First-principles data

RbMnAs (space group P4/nmm) by rev-vdW-DF2 (remark: doubtful: this method may have relaxed the cell to another structure than the given one) -> unit-cell volume (Z = 2) 183.8 Å³
CdMgSe2 (space group Pmc2_1) by DFT-PBEsol -> unit-cell volume 217.0 Å³, number of formula units Z 2
CrRhAs (space group P-62m) by DFT-r2SCAN (remark: not the ground state) -> unit-cell volume (Z = 3) 135.3 Å³
NbS2Cl2 (space group C2/m) by PBE+D3 -> unit-cell volume (20 atoms) 426.8 Å³, volume per atom 21.34 Å³